PBEsol predicts that rutile TiO2 has a mean electronic relative permittivity of 7.957 and a long-wavelength refractive index (mean over directions) of 2.821. Experimentally, it has an electronic permittivity of 7.37 (rutile, weighted mean over directions) and a refractive index of 2.616 (rutile, at 589 nm, lower of two principal indices).
PBEsol gives cubic SrTiO3 (Pm-3m) a mean electronic relative permittivity of 6.357, a long-wavelength refractive index (mean over directions) of 2.521 and a birefringence (extraordinary less ordinary index) of 0.000. In the lab, it shows an electronic permittivity of 6.1 (refractive index squared) and a refractive index of 2.49 (average index). In the lab, SrTiO3 (phase not stated) shows a size of the birefringence of 0.0024 (single crystal, fully 18O-substituted, approximate low-temperature maximum, under 1.40 kV/cm along [110], rotating analyzer).